Calculated properties

Q: What does r2SCAN give for orthorhombic RuCoY in Imma?
A: The magnetic moment per atom is 0.00 Bohr magnetons per atom.

Q: What does r2SCANh give for cubic TcW₇Ba₂₃NaO₄₈ in F4̄3m?
A: The theoretical fundamental gap including spin–orbit effects is 2.51 eV, the density is 6.52 g/cm³ and the energy relative to competing phases is 90 meV/atom.

Task: estimate the r2SCAN+rVV10 result for orthorhombic vanadium pentafluoride (VF₅) in Pnma.
Answer: heat of formation -2.95 eV atom⁻¹
Experimentally, it has a formation enthalpy of -1481 kJ/mol (orthorhombic).

Q: What does r2SCAN with HSE06 band edges give for oxygen-site nitrogen in zircon-type lutetium orthovanadate in I4₁/amd?
A: The ZPL energy for hole capture by the -1 charge state is 2.26 eV, the Franck–Condon relaxation energy on hole trapping by the -1 charge state is 0.84 eV, the mean phonon energy ħω for hole capture at q = -1 is 71 meV, the Huang–Rhys factor S (lower bound, hole capture, q = -1) is 11.9, the classical hole capture barrier from the configuration coordinate diagram (initial charge -1) is 0.60 eV and the emission maximum assuming radiative hole capture by a center of charge -1 is 1.42 eV.